Simulation summary

r2SCAN + SOC run on BaBi6O4(PO4)4 (P-1), hole-type charge carriers finished: Seebeck coefficient α for a doping density of 1e+18/cm³ at 300 K = 702 uV/K, Seebeck coefficient α for a doping density of 1e+19/cm³ at 300 K = 504 uV/K, Seebeck coefficient α for a doping density of 1e+20/cm³ at 300 K = 307 uV/K, Seebeck coefficient α for a doping density of 1e+21/cm³ at 300 K = 123 uV/K
HSE run on MnV3P2 (I4mm) finished: computed band gap Eg = 0.00 eV
r²SCAN run on HoRu2SiC (Cmcm) finished: band center ε_2p − EF of occupied C states = -4.43 eV
HSE run on Zr4GaCo (I422) finished: computed band gap Eg = 0.00 eV
r²SCAN run on YRh5/Ge(110) finished: interface energy = -1.35 J m-2
HSE run on chalcostibite CuSbS2 (Pnma), (001) surface, ending in CuS over S, from the bulk band edges finished: surface ionization potential = 5.74 eV; vs measured: CuSbS2 (Pnma): surface ionisation energy = 4.98 eV (thermally treated, after in vacuo surface cleaning, residual Na and oxide, XPS)
r²SCAN run on UPd2P2 (P-3m1) finished: closest Pd–P contact distance = 2.41 Å, closest U–P contact distance = 2.82 Å
TASK run on Cu3ScSe3 (R-3) finished: computed Eg^dir − Eg (TASK) = 0.11 eV